Ag2MgGeS4 (I-4), electrons
functional: HSE06+SOC
thermopower at 600 K for a doping level of 1e+18 cm⁻³: -398 uV/K
thermopower at 600 K for a doping level of 1e+19 cm⁻³: -208 uV/K
thermopower at 600 K for a doping level of 1e+20 cm⁻³: -71 uV/K

tetragonal rubidium hexaiodotellurate
functional: r2SCAN+rVV10 shifted to the HSE06 gap
computed onset energy in excess of the band gap Eg: 0.35 eV
threshold energy for direct absorption of 10 per micrometer: 2.44 eV
coefficient of direct absorption for 589 nm light: 0.00 per μm
theoretical maximum power conversion efficiency of a 0.5 μm thick solar cell from direct absorption: 13.2 %